Calculated properties

formula & space group & theory & result \\
\hline
Sm$_5$Ru$_2$ & C2/c & r2SCAN & average QTAIM charge of Sm 0.92 e; average QTAIM charge of Ru -2.31 e \\
Ta$_2$Mn$_4$Al$_3$C$_3$ & C2/c & r2SCAN & average QTAIM charge of Ta 1.37 e; average QTAIM charge of Mn 0.07 e; average QTAIM charge of Al 0.58 e; average QTAIM charge of C -1.58 e \\
Tl$_3$AcPu$_2$Se$_6$ & C2/m & r2SCAN+rVV10 & average QTAIM charge of Tl 0.55 e; average QTAIM charge of Ac 1.98 e; average QTAIM charge of Pu 1.72 e; average QTAIM charge of Se -1.18 e \\
Fr$_2$HfTe$_3$O$_{12}$ & R$\bar{3}$m & r2SCAN & average QTAIM charge of Fr 0.93 e; average QTAIM charge of Hf 2.77 e; average QTAIM charge of Te 3.51 e; average QTAIM charge of O -1.26 e \\
Mg$_3$IrCu$_2$ & P$\bar{3}$m1 & r2SCAN & average QTAIM charge of Mg 1.58 e; average QTAIM charge of Ir -2.56 e; average QTAIM charge of Cu -1.09 e \\
YFeF$_6$ & Fm$\bar{3}$m & r2SCAN+U & average QTAIM charge of Y 2.44 e; average QTAIM charge of Fe 2.20 e; average QTAIM charge of F -0.77 e \\
KHfO(AsO$_4$) & C2/c & r2SCAN & average QTAIM charge of K 0.86 e; average QTAIM charge of Hf 2.76 e; average QTAIM charge of As 2.87 e; average QTAIM charge of O -1.30 e \\
Y$_3$Mg$_3$Rh$_2$Ag & P$\bar{6}$2m & r2SCAN & average QTAIM charge of Y 1.56 e; average QTAIM charge of Mg 1.33 e; average QTAIM charge of Rh -2.88 e; average QTAIM charge of Ag -2.91 e \\